Sm3Tl5 in Cmcm | DFT-PBEsol | energy to lift an f electron into the empty bands, in the Hubbard-I limit 5.8 eV
Ba2BiEuO6 in R-3 | DFT-PBEsol | energy to lift an f electron into the empty bands, in the Hubbard-I limit 6.4 eV
EuLiO2 in P21/c | DFT-PBEsol | energy to lift an f electron into the empty bands, in the Hubbard-I limit 8.0 eV